Calculated properties

Q: What does r2SCAN+rVV10 shifted to the HSE06 gap give for FeGa2S4 (P-3m1)?
A: The theoretical onset above band gap is 0.04 eV, the onset of direct absorption at 10 per μm is 1.90 eV and the efficiency of an ideal solar cell 0.5 μm thick by direct absorption is 23.6 %.

Q: What does r2SCAN+rVV10 shifted to the HSE06 gap give for monoclinic K₂PbTh₂Te₆ (C2/m)?
A: The theoretical onset above band gap is 0.28 eV, the onset of direct absorption at 10 per μm is 2.86 eV, the direct absorption at 589 nm is 0.00 per μm and the efficiency of an ideal solar cell 0.5 μm thick by direct absorption is 8.1 %.

Task: estimate the r2SCAN shifted to the HSE06 gap result for monoclinic K₂UTiS₆ (Cm).
Answer: theoretical onset above band gap 0.14 eV, onset of direct absorption at 10 per μm 1.24 eV, direct absorption at 589 nm 32 per μm and efficiency of an ideal solar cell 0.5 μm thick by direct absorption 26.3 %

Q: What does r2SCAN shifted to the HSE06 gap give for monoclinic AgMnO₄ (P2₁/c)?
A: The theoretical onset above band gap is 0.04 eV, the onset of direct absorption at 10 per μm is 1.77 eV, the direct absorption at 589 nm is 44 per μm and the efficiency of an ideal solar cell 0.5 μm thick by direct absorption is 31.1 %.

Task: estimate the r2SCAN+rVV10 shifted to the HSE06 gap result for tetragonal Cs₂Ca₂BiAs (P4mm).
Answer: theoretical onset above band gap 0.16 eV, onset of direct absorption at 10 per μm 2.45 eV, direct absorption at 589 nm 2.2 per μm and efficiency of an ideal solar cell 0.5 μm thick by direct absorption 21.5 %

Task: estimate the r2SCAN+rVV10 shifted to the HSE06 gap result for BaCuNpSe3 (P21/m).
Answer: theoretical onset above band gap 0.28 eV, onset of direct absorption at 10 per μm 2.36 eV, direct absorption at 589 nm 5.2 per μm and efficiency of an ideal solar cell 0.5 μm thick by direct absorption 23.3 %

Task: estimate the r2SCAN shifted to the HSE06 gap result for AcAlRuO6 (P-31c).
Answer: theoretical onset above band gap 0.05 eV, onset of direct absorption at 10 per μm 1.68 eV, direct absorption at 589 nm 5.8 per μm and efficiency of an ideal solar cell 0.5 μm thick by direct absorption 29.8 %

Q: What does r2SCAN shifted to the HSE06 gap give for NaYb2OsO6 (Pmn21)?
A: The theoretical onset above band gap is 0.84 eV, the onset of direct absorption at 10 per μm is 3.26 eV, the direct absorption at 589 nm is 0.00 per μm and the efficiency of an ideal solar cell 0.5 μm thick by direct absorption is 1.8 %.

Task: estimate the r2SCAN+U shifted to the HSE06 gap result for trigonal AcFeIrO₆ (P312).
Answer: theoretical onset above band gap 0.00 eV, onset of direct absorption at 10 per μm 1.86 eV, direct absorption at 589 nm 19 per μm and efficiency of an ideal solar cell 0.5 μm thick by direct absorption 31.5 %

Q: What does r2SCAN+U+rVV10 shifted to the HSE06 gap give for trigonal Cs₃Cd₂MnBr₉ (P3̄m1)?
A: The theoretical onset above band gap is 0.84 eV, the onset of direct absorption at 10 per μm is 4.29 eV, the direct absorption at 589 nm is 0.00 per μm and the efficiency of an ideal solar cell 0.5 μm thick by direct absorption is 4.0 %.

Q: What does r2SCAN shifted to the HSE06 gap give for CaP (P-62m)?
A: The theoretical onset above band gap is 0.85 eV, the onset of direct absorption at 10 per μm is 2.47 eV, the direct absorption at 589 nm is 1.7 per μm and the efficiency of an ideal solar cell 0.5 μm thick by direct absorption is 10.8 %.

Task: estimate the r2SCAN+rVV10 shifted to the HSE06 gap result for monoclinic AuAsSe (P2₁/c).
Answer: theoretical onset above band gap 0.67 eV, onset of direct absorption at 10 per μm 1.45 eV, direct absorption at 589 nm 57 per μm and efficiency of an ideal solar cell 0.5 μm thick by direct absorption 5.8 %

Q: What does r2SCAN shifted to the HSE06 gap+SOC give for monoclinic BiAtCl₂ (C2/m)?
A: The theoretical onset above band gap is 0.14 eV, the onset of direct absorption at 10 per μm is 2.12 eV, the direct absorption at 589 nm is 9.1 per μm and the efficiency of an ideal solar cell 0.5 μm thick by direct absorption is 24.3 %.

Q: What does r2SCAN+rVV10 shifted to the HSE06 gap give for orthorhombic Cs₅SiAs₃ (Pnma)?
A: The theoretical onset above band gap is 0.23 eV, the onset of direct absorption at 10 per μm is 2.12 eV, the direct absorption at 589 nm is 9.1 per μm and the efficiency of an ideal solar cell 0.5 μm thick by direct absorption is 25.2 %.

Q: What does r2SCAN+rVV10 shifted to the HSE06 gap give for triclinic Tl₂AsHS₄ (P1)?
A: The theoretical onset above band gap is 0.40 eV, the onset of direct absorption at 10 per μm is 3.06 eV, the direct absorption at 589 nm is 0.00 per μm and the efficiency of an ideal solar cell 0.5 μm thick by direct absorption is 6.7 %.

Task: estimate the r2SCAN+rVV10 shifted to the HSE06 gap result for orthorhombic Cs₂NbNiS₄ (Fddd).
Answer: theoretical onset above band gap 0.03 eV, onset of direct absorption at 10 per μm 3.66 eV, direct absorption at 589 nm 0.00 per μm and efficiency of an ideal solar cell 0.5 μm thick by direct absorption 6.5 %

Q: What does r2SCAN+rVV10 shifted to the HSE06 gap give for orthorhombic CsHgSbTe₃ (Cmc2₁)?
A: The theoretical onset above band gap is 0.32 eV, the direct absorption at 589 nm is 16 per μm and the efficiency of an ideal solar cell 0.5 μm thick by direct absorption is 18.6 %.

Q: What does r2SCAN shifted to the HSE06 gap give for trigonal CsRu(PO₄)₂ (P3̄)?
A: The theoretical onset above band gap is 0.13 eV, the onset of direct absorption at 10 per μm is 2.46 eV, the direct absorption at 589 nm is 0.00 per μm and the efficiency of an ideal solar cell 0.5 μm thick by direct absorption is 17.4 %.

Q: What does r2SCAN+rVV10 shifted to the HSE06 gap give for hexagonal PbTe (P6₃/mmc)?
A: The theoretical onset above band gap is 0.32 eV, the onset of direct absorption at 10 per μm is 1.36 eV, the direct absorption at 589 nm is 88 per μm and the efficiency of an ideal solar cell 0.5 μm thick by direct absorption is 13.3 %.

Task: estimate the r2SCAN shifted to the HSE06 gap result for orthorhombic ZnRhF₇ (Imma).
Answer: theoretical onset above band gap 0.11 eV, onset of direct absorption at 10 per μm 2.45 eV, direct absorption at 589 nm 0.00 per μm and efficiency of an ideal solar cell 0.5 μm thick by direct absorption 16.4 %

Task: estimate the r2SCAN+rVV10 shifted to the HSE06 gap result for Tl3BiPu2S6 (C2/m).
Answer: theoretical onset above band gap 0.08 eV, onset of direct absorption at 10 per μm 3.15 eV, direct absorption at 589 nm 3.0 per μm and efficiency of an ideal solar cell 0.5 μm thick by direct absorption 23.3 %

Task: estimate the r2SCAN shifted to the HSE06 gap result for monoclinic BaCuCrSe₃ (P2₁/m).
Answer: theoretical onset above band gap 0.12 eV, onset of direct absorption at 10 per μm 2.12 eV, direct absorption at 589 nm 9.3 per μm and efficiency of an ideal solar cell 0.5 μm thick by direct absorption 27.3 %

Task: estimate the r2SCAN shifted to the HSE06 gap result for orthorhombic K₂TcN₃ (Cmcm).
Answer: theoretical onset above band gap 0.23 eV, onset of direct absorption at 10 per μm 1.56 eV and efficiency of an ideal solar cell 0.5 μm thick by direct absorption 27.3 %

Task: estimate the r2SCAN+rVV10 shifted to the HSE06 gap result for trigonal Nb₃SCl₇ (P3m1).
Answer: theoretical onset above band gap 0.00 eV, onset of direct absorption at 10 per μm 1.88 eV, direct absorption at 589 nm 12 per μm and efficiency of an ideal solar cell 0.5 μm thick by direct absorption 28.0 %